Simulation summary

A neutral vacant indium site in InAlN2 [Pmc21] (In-rich) was studied in r²SCAN, where its formation energy equals 6.11 eV.

A neutral Ni vacancy (13-fold site) in Ni6Zn2Ge [P-62m] (27-atom cell, from the pure elements) was studied in HSE06 (remark: doubtful: it includes the strain energy of another functional's geometry), where its formation energy equals 1.00 eV.